DFT results

BeAg2SiTe3S [P1]
functional: rSCAN
volume of the unit cell: 204.6 Å³
number of formula units Z: 1

La2YLuO6 [Pm]
functional: DFT-LDA
volume of the unit cell (10 atoms): 139.0 Å³

Ru4IrCoSi2 [P-4m2]
functional: HSE06 hybrid DFT
remark: doubtful
volume of the conventional unit cell: 106.2 Å³
number of formula units Z: 1
volume per atom: 13.28 Å³

TlBiCl6 [R-3m]
functional: GGA-PBEsol
unit cell volume (hexagonal axes, 24 atoms): 772.1 Å³

Sr5GeAs2 [C2/c]
functional: r2SCAN meta-GGA
unit cell volume (Z = 4): 1073 Å³
volume per atom: 33.52 Å³

Ti3WN6 [Pm]
functional: r2SCAN meta-GGA
unit cell volume: 205.0 Å³
number of atoms in the cell: 20
volume per atom: 10.25 Å³

Rh2Si [Pnma]
functional: optB86b-vdW
cell volume V: 158.8 Å³
number of formula units Z: 4
volume per atom: 13.23 Å³

Mg3ZrO5 [Pc]
functional: r2SCAN+rVV10
volume of the unit cell: 751.0 Å³
number of atoms in the cell: 72
volume per atom: 10.43 Å³

Cu3C [P6322]
functional: HSE06 hybrid DFT
cell volume: 90.99 Å³
number of formula units Z: 2

SrSi4O9 [Pbcm]
functional: r2SCAN meta-GGA
unit cell volume (Z = 4): 781.8 Å³

molybdenum monoarsenide [P-6m2]
functional: GGA-PBEsol
unit-cell volume (Z = 1): 31.71 Å³

Eu3ScPt4 [P4/mmm]
functional: r2SCAN meta-GGA
unit cell volume (Z = 1): 171.6 Å³
volume per atom: 21.45 Å³

HfTi3OsIr3Sb4 [R3m]
functional: r2SCAN meta-GGA
volume of the conventional unit cell (hexagonal axes): 710.3 Å³
number of formula units Z: 3

RbLuTe2 [R-3m]
functional: AM05
volume of the unit cell (hexagonal axes): 422.0 Å³
number of atoms in the cell: 12
volume per atom: 35.17 Å³

Sc2RhO5 [C2/c]
functional: r2SCAN meta-GGA
unit-cell volume: 1787 Å³
number of formula units Z: 20

SrAg2Ga3 [P6/mmm]
functional: TPSS
unit cell volume (6 atoms): 120.9 Å³
volume per atom: 20.15 Å³

Sn2GeP4 [P2_1/m]
functional: GGA-PBEsol
volume of the conventional unit cell: 373.8 Å³
number of formula units Z: 2

Ni2CuZn5 [I4/mmm]
functional: r2SCAN+rVV10
unit cell volume (16 atoms): 194.0 Å³

Co3C [Pnma]
functional: r2SCAN meta-GGA
unit cell volume (Z = 4): 144.3 Å³

NbSn3S8 [R-3m]
functional: MACE-MPA-0 (machine-learned potential)
volume of the conventional unit cell (hexagonal axes, 36 atoms): 852.3 Å³

tetragonal Mn3Ge [I4/mmm]
functional: r2SCAN meta-GGA
unit cell volume (Z = 2): 102.7 Å³

LaRhGe [P4/nmm]
functional: GGA-PBEsol
unit cell volume (6 atoms): 126.9 Å³

MgZn [P-6m2]
functional: PET-OMAD-S (machine-learned potential)
unit-cell volume: 35.47 Å³
number of formula units Z: 1
volume per atom: 17.73 Å³

Ta2FeCoNi4 [Cmmm]
functional: EAM (force field)
volume of the conventional unit cell: 191.8 Å³
number of atoms in the cell: 16
volume per atom: 11.98 Å³

Sr2PtSe [P4/mmm]
functional: r2SCAN meta-GGA
volume of the unit cell (4 atoms): 119.8 Å³

In2BiTe3 [P-3m1]
functional: GGA-PBEsol
cell volume V (6 atoms): 184.4 Å³

AgAu4Zn3 [P4/mmm]
functional: r2SCAN meta-GGA
volume of the conventional unit cell (Z = 1): 129.0 Å³

Cr3Fe3SiAs2 [P-62m]
functional: r2SCAN meta-GGA
volume of the unit cell: 119.2 Å³
number of formula units Z: 1

Zr5Cu2Zn [I4/mmm]
functional: GGA-PBEsol
volume of the conventional unit cell: 290.4 Å³
number of formula units Z: 2

LaHg2 [P6/mmm]
functional: r2SCAN meta-GGA
conventional cell volume: 80.15 Å³
number of atoms in the cell: 3
volume per atom: 26.72 Å³

La2YP2 [P4/mbm]
functional: r2SCAN meta-GGA
unit cell volume: 257.4 Å³
number of atoms in the cell: 10
volume per atom: 25.74 Å³

Rb2BaCrI6 [P2_1]
functional: r2SCAN+rVV10
volume of the unit cell (20 atoms): 845.2 Å³